Task: estimate the r2SCAN meta-GGA result for MgRhSi<sub>2</sub> (Cmcm).
Answer: imaginary part of the interband dielectric function at 0.5 eV 24, imaginary part of the interband dielectric function at 0.75 eV 20, imaginary part of the interband dielectric function at 1 eV 14, imaginary part of the interband dielectric function at 1.25 eV 15, imaginary part of the interband dielectric function at 1.5 eV 15 and imaginary part of the interband dielectric function at 2 eV 16

Q: What does r2SCAN meta-GGA give for Sc<sub>2</sub>MgPd<sub>2</sub>Zn<sub>2</sub> (C2/m)?
A: The imaginary part of the interband dielectric function at 3 eV is 8.6 and the imaginary part of the interband dielectric function at 5 eV is 7.4.

Q: What does r2SCAN meta-GGA give for Zr<sub>3</sub>Cu<sub>4</sub>Zn<sub>4</sub> (C2/m)?
A: The imaginary part of the interband dielectric function at 0.5 eV is 84, the imaginary part of the interband dielectric function at 0.75 eV is 47, the imaginary part of the interband dielectric function at 1 eV is 34, the imaginary part of the interband dielectric function at 1.25 eV is 27, the imaginary part of the interband dielectric function at 1.5 eV is 22 and the imaginary part of the interband dielectric function at 2 eV is 16.

Q: What does r2SCAN+rVV10 give for Nb2PtSe4S2 (C2/m)?
A: The imaginary part of the interband dielectric function at 3 eV is 11 and the imaginary part of the interband dielectric function at 5 eV is 11.